DFT results

formula & space group & method & remark & magnetic moment [μB/formula unit] \\
\hline
ZnHg$_{2}$Te$_{3}$ & Imm2 & HSE & - & 0.00 \\
CaCu2SiSe4 & I-42m & r²SCAN+rVV10 & - & 0.00 \\
EuZn2Ge2 & P4/nmm & GGA-PBE & other calculations of this phase find no net moment & 6.88 \\
ZnAlSbSe & Pca21 & r²SCAN+rVV10 & - & 0.00 \\
Al$_{6}$Cu$_{4}$Ca & P-6m2 & r²SCAN & - & 0.00 \\
palladium diselenide & Pnnm & r²SCAN & - & 0.00 \\
GdCd$_{2}$ & Fd-3m & rSCAN & another spin order may be lower & 7.67 \\
GaSr$_{4}$Si$_{3}$ & Pmm2 & r²SCAN & - & 0.00 \\
Fe$_{2}$LuB$_{2}$C & Fmmm & SCAN & another spin order may be lower & 3.30 \\
NbSeCl & C2/m & r²SCAN+D4 & - & 0.00 \\
IrFe$_{2}$MnO$_{6}$ & Pna2$_{1}$ & r²SCAN+U & - & 0.00 \\
tetramanganese nitride & Pm-3m & GGA-PBEsol & doubtful & 1.52 \\
Hg15Cd16ZnO32 & C2/m & r²SCANh & - & 0.00 \\
SnPu & Fm-3m & HSE & not the ground state & 5.93 \\
Pb$_{2}$BaF$_{6}$ & P321 & PBE0 & - & 0.00 \\
BaCu$_2$GeTe$_4$ & Ama2 & r²SCAN+rVV10 & - & 0.00 \\
NiCuTl$_{2}$F$_{6}$ & P4/mbm & r²SCAN+rVV10 & - & 0.00 \\
LiAgInAlO4 & P21/m & r²SCAN & - & 0.00 \\
Cu3AsSe2S2 & C2 & r²SCAN & - & 0.00 \\
Cd$_{3}$Na$_{2}$GeTe$_{3}$Se$_{3}$ & P1 & r²SCAN & - & 0.00 \\
Hf$_{2}$Si$_{3}$Bi$_{2}$ & Pm & r²SCAN+rVV10 & - & 0.00 \\
perovskite-type RbNbO3 & Amm2 & HSE & - & 0.00 \\
Mn2Pd8Bi & C2/m & r²SCAN & - & 0.00 \\
AlCoMoNi & Pmmm & PBEsol+SOC & another spin order may be lower & 1.28 \\